First-principles data

At the vdW-DF3-opt2 level, NbW (P4/nmm) (remark: doubtful) shows a total-energy difference E − E(ordered Fd-3m) of 21.07 meV/atom.